{"compound": "Ba2BiBr", "space_group": "R-3m, no. 166", "method": "r²SCAN", "bulk modulus [GPa]": 21}
{"compound": "WSi", "space_group": "P213", "method": "r²SCAN", "bulk modulus [GPa]": 249}
{"compound": "Ti6AlSb", "space_group": "Amm2, no. 38", "method": "r²SCAN", "bulk modulus [GPa]": 120}
{"compound": "Sr3Fe2GeO9", "space_group": "P-3m1, no. 164", "method": "r²SCAN+U", "bulk modulus [GPa]": 161}
{"compound": "Sc3RuCu2", "space_group": "P4/mmm, no. 123", "method": "r²SCAN", "bulk modulus [GPa]": 110}
{"compound": "La2Ti4PdRh3", "space_group": "Amm2, no. 38", "method": "PET-MAD-S 1.6 (machine-learned potential)", "bulk modulus [GPa]": 102}
{"compound": "Y2FePt3Si4", "space_group": "P-4m2, no. 115", "method": "r²SCAN", "bulk modulus [GPa]": 144}
{"compound": "CaAuC2", "space_group": "Amm2, no. 38", "method": "GGA-PBEsol", "bulk modulus [GPa]": 94}
{"compound": "W2CoP3", "space_group": "C2/m, no. 12", "method": "r²SCAN", "bulk modulus [GPa]": 203}
{"compound": "Cs2TiCl4", "space_group": "Pnma, no. 62", "method": "r²SCAN+U", "bulk modulus [GPa]": 10}
{"compound": "BaCaPd2In4", "space_group": "Amm2, no. 38", "method": "r²SCAN", "bulk modulus [GPa]": 53}
{"compound": "Pt4AgTi3Cu2", "space_group": "Pmmm, no. 47", "method": "EAM (force field)", "bulk modulus [GPa]": 161}
{"compound": "ScTe2", "space_group": "P-3m1, no. 164", "method": "r²SCAN+rVV10", "bulk modulus [GPa]": 28}
{"compound": "Gd2OS2", "space_group": "P2_1/c, no. 14", "method": "r²SCAN", "bulk modulus [GPa]": 93}
{"compound": "cadmium metavanadate", "space_group": "C2/m, no. 12", "method": "r²SCAN+U", "bulk modulus [GPa]": 39}
{"compound": "V2CN", "space_group": "P63/mmc", "method": "r²SCAN", "bulk modulus [GPa]": 327}
{"compound": "LaCrTeO6", "space_group": "P-31c, no. 163", "method": "r²SCAN+U", "bulk modulus [GPa]": 147}
{"compound": "Tl3OCl", "space_group": "P6_3/mmc, no. 194", "method": "r²SCAN+rVV10", "bulk modulus [GPa]": 31}
{"compound": "Ba7Mn(BO3)6", "space_group": "R-3, no. 148", "method": "r²SCAN+U", "bulk modulus [GPa]": 72}
{"compound": "C12H8F2N2", "space_group": "P2_1/c, no. 14", "method": "r²SCAN+rVV10", "bulk modulus [GPa]": 13}
{"compound": "half-Heusler LiZnAs", "space_group": "F-43m", "method": "r²SCAN+rVV10", "bulk modulus [GPa]": 63}
{"compound": "wadeite-type Rb2TiSi3O9", "method": "r²SCAN", "bulk modulus [GPa]": 80}
{"compound": "Li2MgSiS4", "space_group": "Pmn21", "method": "r²SCAN+rVV10", "bulk modulus [GPa]": 46}
{"compound": "CsAgNpS3", "space_group": "Cmcm", "method": "r²SCAN+rVV10", "bulk modulus [GPa]": 36}